DFT results

Formula	Symmetry	System	Method	Surface ionization energy [eV]
orthorhombic In<sub>2</sub>AlN<sub>3</sub>	Cmc2<sub>1</sub>, #36	(1 1 0) slab, outermost layer N, subsurface In, from the bulk band edges	HSE06	6.0